compound & space group & system & method & result \\
\hline
MnEuBaS$_3$ & Cmcm, no. 63 & - & r2SCAN+rVV10 & density of states at the Fermi level 0.24 per eV per atom \\
RhRuCaGe$_2$ & I-4m2, no. 119 & - & r²SCAN & N_3d(E$_F$) of Ca in states/(eV·Ca atom) 0.36; N_4d(E$_F$) of Ru in states/(eV·Ru atom) 0.80; N_4d(E$_F$) of Rh in states/(eV·Rh atom) 0.33; N_4s(E$_F$) of Ge in states/(eV·Ge atom) 0.066; N_4p(E$_F$) of Ge in states/(eV·Ge atom) 0.25 \\
MgAl$_2$C$_2$ (0001) [P-3m1] deposited on MoSe$_2$ (0001) [P6$_3$/mmc], coincidence cell 2 & - & - & r2SCAN+rVV10 & ideal work of separation 0.460 J m-2; smallest cross-interface atomic separation 2.92 Å; interfacial dipole shift -0.466 eV \\
PrNi2In & Pmma & (100) surface, ending in half a plane of Ni over PrNiIn & r²SCAN & out-of-plane displacement of outer nickel atoms (positive away from the slab centre) -0.45 Å \\
Ge$_2$ZrSnO$_6$ & Pm, no. 6 & - & PBEsol & V/N 14.0 Å3/atom \\
ScCu$_2$YTe$_4$ & P2/m, no. 10 & - & r2SCAN+rVV10 & elastic modulus c$_{46}$ 9.3 GPa \\
ordered BaZr$_{0.5}$Ti$_{0.5}$O$_3$ (100) & Fm-3m, no. 225 & top layer ZrTiO$_4$, then Ba$_2$O$_2$, from the bulk band edges & r²SCAN & CBM depth below vacuum 3.53 eV \\
LiPb2BrCl4 & C2/m & - & r2SCAN+rVV10 & effective mass of electrons 0.41 m_0 \\